We ran r2SCAN+rVV10 on a CaO(100) [Fm-3m]/B(11-20) [R-3m] stack and found that its work of separation is 1.52 J/m², its shortest distance across is 1.36 Å and its interface dipole is -2.54 eV.
When the beta-SnB4O7(100) surface (terminated by half a layer of SnO, with B beneath, from the bulk band edges) is calculated with r2SCAN meta-GGA, the surface electron affinity is 1.55 eV.
When Cl8 H2 Rb1 Sb1 [P-1, No. 2] is calculated with r2SCAN+rVV10, the electron mass within layers is 6.5 m_e, the electron density of states mass is 5.0 m_e, the effective density of conduction states at 300 K is 2.8e+20 per cm³, the distance to the next conduction band is 3.56 eV, the hole mass is 3.5 m_e and the hole mass within layers is 5.6 m_e.
When Fe2 Mn3 Si3 [P6_3/mcm, No. 193] is calculated with r2SCAN meta-GGA, the volume is 12.2 Å³ per atom.
When Mo2 O11 Se2 Sr1 [P-1, No. 2] is calculated with r2SCAN+rVV10, the bulk modulus is 42 GPa.
We ran r2SCAN meta-GGA on Ca3 Ge2 Ni6 [Im-3m, No. 229] and found that its shear modulus is 54.0 GPa, its Young's modulus is 136 GPa, its Poisson ratio is 0.26, its density is 5.90 g/cm³, its hydrostatic bulk modulus is 95.2 GPa and its universal anisotropy index is 0.29.
We ran r2SCAN meta-GGA on Al1 Au4 Zr5 [P4/mmm, No. 123] and found that its states at the Fermi level per eV per atom of its element (Zr 4d) is 1.35, its states at the Fermi level per eV per atom of its element (Au 5d) is 0.15 and its states at the Fermi level per eV per atom of its element (Al 3p) is 0.24.
When Co1 Ti4 Zr1 [P4/mmm, No. 123] is calculated with r2SCAN meta-GGA, the magnetic moment is 0.06 μB per atom.
We ran r2SCAN meta-GGA on Pd1 Pr1 Zn1 [P-62m, No. 189] and found that its resistivity times mean free path along worst axis is 21.7 ×10⁻¹⁶ Ω m².
When Au1 K1 P1 S2 Se1 [C2/m, No. 12] is calculated with r2SCAN+rVV10, the formation energy is -0.64 eV per atom.
We ran HSE06 hybrid DFT on N on the O site (N_O) in orthorhombic-I HfO2 [Pbca, No. 61] (8c position, (x, y, z) = (0.13, 0.71, 0.37)) and found that its emission width at 300 K (electron capture at charge 0) is 0.71 eV.
We ran r2SCAN meta-GGA on the P–H complex (P_Si–H_i) in N2 O1 Si2 [Cmc2_1, No. 36] (remark: P_Si–H_i(+2) is lower with its parts further apart) and found that its transition level above valence band (+2/0) is 1.89 eV.
When Na2ZnGe2S6 [Cc] is calculated with r2SCAN meta-GGA, the band centre from the valence band top (filled shells, S 3p) is -1.97 eV.
When Sb(0001) in contact with rock salt-structured ZrC(001) is calculated with r2SCAN+rVV10, the work of separation is 0.71 J/m², the work of adhesion (at most twice the metal's surface energy) is 0.60 J/m², the contact angle is 0 degrees and the spacing is 2.71 Å.
We ran r2SCAN+rVV10 on TiAs2Te6 [C2/m] and found that its quadrupole coupling size (As) is 37.5 MHz and its highest NQR line (As) is 18.9 MHz.
We ran r2SCAN with HSE06 band edges on Zn on W's site in ZnWO4 [P2/c] and found that its unpaired electrons (charge +3) is 1, its unpaired electrons (charge +1) is 1, its unpaired electrons (charge -1) is 1 and its unpaired electrons (charge -2) is 2.
When Co1 La1 O4 Sr1 [I4mm, No. 107] (T/K = 600) is calculated with r2SCAN+U, the lattice thermal conductivity (a) is 3.9 W/(m K), the lattice thermal conductivity (b) is 3.9 W/(m K) and the lattice thermal conductivity (c) is 3.3 W/(m K).
When Rh1 S5 Y6 [C2/m, No. 12] is calculated with r2SCAN meta-GGA, the nearest neighbours (Y–Rh) is 2.74 Å and the nearest neighbours (Y–S) is 2.79 Å.
We ran r2SCAN meta-GGA on Ba2 N8 Si5 [Pmn2_1, No. 31] (remark: signs depend on the cell's orientation) and found that its Pockels coefficient (r23) is 0.66 pm/V, its Pockels coefficient (r13) is 0.51 pm/V, its Pockels coefficient (r33) is -0.46 pm/V, its Pockels coefficient (r42) is 0.28 pm/V and its Pockels coefficient (r51) is 0.22 pm/V.
When Co2 Sn1 Zn1 [Fm-3m, No. 225] (biaxially strained by +1.6% in the (110) plane) is calculated with PBEsol+DMFT, the calculated band gap is 0.00 eV.
When Pt6 Sc1 Zr1 [P4/mmm, No. 123] is calculated with r2SCAN meta-GGA, the states at the Fermi level per eV per atom of its element (Sc 3d) is 0.091, the states at the Fermi level per eV per atom of its element (Zr 4d) is 0.096 and the states at the Fermi level per eV per atom of its element (Pt 5d) is 0.45.
We ran DFT (PBEsol) on RbReCl6 [R-3] (-0.5% biaxial strain in the (10-10) plane) (remark: without LO-TO splitting) and found that its highest zone-center phonon is 374 cm⁻¹.
We ran r2SCAN meta-GGA on Cu2 Ni1 Zn1 [P4/mmm, No. 123] and found that its electrons per atom (filled shells, Ni 3d) is 9.0, its band centre from the Fermi level (filled shells, Ni 3d) is -1.63 eV, its electrons per atom (filled shells, Cu 3d) is 9.8, its band centre from the Fermi level (filled shells, Cu 3d) is -3.21 eV, its electrons per atom (filled shells, Zn 3d) is 10 and its band centre from the Fermi level (filled shells, Zn 3d) is -7.55 eV.
We ran r2SCAN+rVV10 shifted to the HSE06 gap on Br4 Ce1 Cl2 Cs2 [C2/m, No. 12] and found that its refractive index at long wavelengths is 1.87, its electronic permittivity is 3.51, its refractive index at 589 nm is 1.97, its birefringence at long wavelengths is 0.074, its birefringence at 589 nm is 0.117 and its onset of direct absorption at 1 per μm is 2.82 eV.